Calculated properties

Task: estimate the r2SCAN meta-GGA result for orthorhombic Rh₂In₂Ga [Immm].
Answer: formation energy -0.52 eV per atom

Task: estimate the r2SCAN+rVV10 result for La4Bi2Te [I-42d].
Answer: formation energy -1.26 eV per atom